Calculated properties

Crystal & Space group & System & Theory & Remark & Result & lab value \\
\hline
Ba4Zn3Ge20 & Pm-3n, No. 223 & - & DFT (r2SCAN) & - & density 5.84 g/cm^3; cohesive energy E_c 3.67 eV per atom; density of states at the Fermi level 0.196 per eV per atom & - \\
Ca3RuO5 & P4/mbm, No. 127 & - & DFT (r2SCAN) & - & density 4.30 g/cm^3; energy relative to competing phases 53 meV atom⁻¹; cohesive energy E_c 5.50 eV per atom; density of states at the Fermi level 0.11 per eV per atom & - \\
Mn3Co4Ge & Im-3m, No. 229 & - & DFT (r2SCAN) & - & density 8.53 g/cm^3; energy relative to competing phases 48 meV atom⁻¹; cohesive energy E_c 4.24 eV per atom; density of states at the Fermi level 0.46 per eV per atom & - \\
CrReF7 & P2_1, No. 4 & - & r2SCAN+U+rVV10 & - & density 5.14 g/cm^3; density of states at the Fermi level 0.365 per eV per atom & - \\
Sr3Ca4PbCo4(PO4)8 & P1, No. 1 & - & r2SCAN+U & - & density 4.09 g/cm^3; energy relative to competing phases 17 meV atom⁻¹ & - \\
Cr2Au5Si & Pbam, No. 55 & - & DFT (r2SCAN) & not the ground state & density 13.88 g/cm^3; mean nearest-neighbour (NN) spacing 2.694 Å; a 5.681 Å; b-axis lattice constant 11.27 Å; unit-cell edge length c 4.175 Å; mean distance between the chromium site and the 12 closest atoms 2.893 Å & - \\
Sc3FePd2 & P4/mmm, No. 123 & - & DFT (r2SCAN) & - & density 6.44 g/cm^3 & - \\
V0.25Mg0.75S & Fm-3m, No. 225 & random alloy & DFT (r2SCAN) & - & density 3.04 g/cm^3; excess volume relative to Vegard's law 0.4 % & - \\
La3SnS6 & Cmc2_1, No. 36 & - & r2SCAN+rVV10 & - & density 4.56 g/cm^3 & - \\
amorphous Si69Sr31 oxynitride with 35% N & - & - & a learned potential & - & density 3.313 g/cm^3; number density 70.962 atoms/nm³; cation coordination number (average) 4.907 & - \\
Ag2ICl2 & Immm, No. 71 & - & DFT (r2SCAN) & - & density 5.02 g/cm^3; cohesive energy E_c 2.41 eV per atom; density of states at the Fermi level 0.37 per eV per atom & - \\
Hg3BiI3 & Pm, No. 6 & - & DFT (r2SCAN) & - & density 6.913 g/cm^3; mean nearest-neighbour (NN) spacing 2.853 Å; a 7.535 Å; b-axis lattice constant 5.119 Å; unit-cell edge length c 7.596 Å; conventional-cell β 102.4 ° & - \\
ScTeI7 & R-3, No. 148 & - & r2SCAN+rVV10 & - & density 4.90 g/cm^3; energy relative to competing phases 4 meV atom⁻¹; cohesive energy E_c 2.58 eV per atom & - \\
CaPd2Bi & Pmmn, No. 59 & - & DFT (r2SCAN) & elastically unstable & density 8.86 g/cm^3 & - \\
CuAl4Si & R-3m & - & DFT (r2SCAN) & - & density 3.297 g/cm^3; mean nearest-neighbour (NN) spacing 2.470 Å; a 4.193 Å; unit-cell edge length c 19.80 Å; mean distance between the copper site and the 8 closest atoms 2.488 Å & - \\
La2(Te2O5)(SO3)(SO4) & P1, No. 1 & - & r2SCAN+rVV10 & - & density 4.91 g/cm^3; energy relative to competing phases 84 meV atom⁻¹; cohesive energy E_c 5.08 eV per atom & - \\
Zr5Fe4Cu & P4/mmm & - & DFT (r2SCAN) & - & density 7.36 g/cm^3 & - \\
CsPt2Sn & P6_3/mmc, No. 194 & - & DFT (r2SCAN) & - & density 8.78 g/cm^3; energy relative to competing phases 52 meV atom⁻¹; cohesive energy E_c 4.21 eV per atom; density of states at the Fermi level 0.32 per eV per atom & - \\
YLu3B4 & Cm, No. 8 & - & DFT (r2SCAN) & - & density 8.003 g/cm^3; mean nearest-neighbour (NN) spacing 2.132 Å; a 6.940 Å; b-axis lattice constant 6.327 Å; unit-cell edge length c 6.448 Å; conventional-cell β 105.6 ° & - \\
RhPS & P1, No. 1 & - & r2SCAN+rVV10 & - & density 6.11 g/cm^3; cohesive energy E_c 5.02 eV per atom & RhPS (pyrite type): density 6.14 g/cm³ (298 K, X-ray density) \\
SrYO(BO3) & Pnma, No. 62 & - & DFT (r2SCAN) & - & density 4.36 g/cm^3; cohesive energy E_c 6.70 eV per atom & - \\
L21 Cu2ZrIn & - & - & DFT (PBEsol) & - & density 8.67 g/cm^3; energy relative to competing phases -27 meV atom⁻¹; density of states at the Fermi level 0.33 per eV per atom & - \\
Mn2SiO4 & Fddd, No. 70 & - & r2SCAN+U+rVV10 & - & density 4.29 g/cm^3 & Mn2SiO4 (olivine, Pnma): density 4.127 g/cm³ (from X-ray cell) \\
Hf9Ta7N24 & R-3 & - & DFT (r2SCAN) & - & density 10.91 g/cm^3; cohesive energy E_c 7.28 eV per atom; density of states at the Fermi level 0.26 per eV per atom & - \\
Nb0.11Te0.89O2.055 glass & - & - & r2SCAN+rVV10 & a learned potential made the glass & density 5.44 g/cm^3 & - \\
NbMn2C2 & P-3, No. 147 & - & r2SCAN+rVV10 & - & density 6.94 g/cm^3; energy relative to competing phases 342 meV atom⁻¹; cohesive energy E_c 5.81 eV per atom; density of states at the Fermi level 0.46 per eV per atom & - \\
Fe2Co2Ni3Pt & Fmmm, No. 69 & - & DFT (PBEsol) & - & density 11.01 g/cm^3; mean nearest-neighbour (NN) spacing 2.498 Å; a 7.051 Å; b-axis lattice constant 7.079 Å; unit-cell edge length c 7.258 Å; avg. distance from Ni to its 12 NNs 2.521 Å & - \\
YbPo & Fm-3m, No. 225 & - & DFT (r2SCAN) & - & density 9.40 g/cm^3; energy relative to competing phases -334 meV atom⁻¹; cohesive energy E_c 3.60 eV per atom & - \\
Al0.64Zr0.27Si0.09O1.68 glass & - & - & r2SCAN+rVV10 & a learned potential made the glass & density 3.918 g/cm^3; Young's modulus E 152.846 GPa; avg. CN of cations 5.147; average bond length 1.916 Å; per-atom formation energy -3.319 eV per atom & - \\
NbGa2 & Cmmm, No. 65 & - & DFT (r2SCAN) & - & density 7.99 g/cm^3; energy relative to competing phases 45 meV atom⁻¹; cohesive energy E_c 4.37 eV per atom; density of states at the Fermi level 0.34 per eV per atom & - \\
Mg3Rh2Sb4 & Cc, No. 9 & - & r2SCAN+rVV10 & - & density 6.33 g/cm^3; energy relative to competing phases 160 meV atom⁻¹; cohesive energy E_c 3.52 eV per atom; density of states at the Fermi level 0.43 per eV per atom & - \\
Y3InS2 & P6_3/mmc, No. 194 & - & DFT (r2SCAN) & - & density 5.16 g/cm^3; energy relative to competing phases 27 meV atom⁻¹; cohesive energy E_c 5.14 eV per atom; density of states at the Fermi level 0.51 per eV per atom & - \\